Computed values

Formula, System, Theory, Remark, σ of ε(+1/0) − E_VBM over sites [eV], σ of ε(0/-1) − E_VBM over sites [eV], σ of ε(+1/-1) − E_VBM over sites [eV]
a-Al–N (50 at.% Al and 50 at.% N), interstitial silver (Ag_i), DFT-HSE06, this method failed its lab check in oxides; a learned potential made the glass; the carrier often lies away from the defect, 0.49, 0.51, 0.46